[r2SCAN + spin-orbit coupling] intermetallic Nb6CoRu5 in C2/m, no. 12: total spin magnetisation (μ₀M_spin) = 0.11 T
[r2SCAN] clerite (MnSb2S4): phonon cutoff frequency = 353 cm-1, highest Γ-point LO phonon wavenumber = 353 cm-1
[r2SCAN+rVV10] TiO2(101) [P4_2/mnm]/BaMoO4(101): work per unit area to separate the interface into two free surfaces = 0.853 J/m², shortest interatomic distance across the interface = 1.94 Å, dipole potential step across the interface = 2.26 eV
[r2SCAN] TlHP2O7 in P2_1/c, no. 14: elastic stiffness constant C46 = -2.8 GPa